formula & space group & functional & result \\
\hline
Y$_{3}$Au$_{2}$Zn & P4/mmm & r²SCAN & 4d-projected local density of states at the Fermi level per eV per yttrium atom 0.72; 5d-projected local density of states at the Fermi level per eV per gold atom 0.071; 3d-projected local density of states at the Fermi level per eV per zinc atom 0.013 \\
Y2Pt3AuAl4 & P-4m2 & r²SCAN & 4d-projected local density of states at the Fermi level per eV per yttrium atom 0.94; 5d-projected local density of states at the Fermi level per eV per platinum atom 0.28; 5d-projected local density of states at the Fermi level per eV per gold atom 0.13; 3p-projected local density of states at the Fermi level per eV per aluminum atom 0.49 \\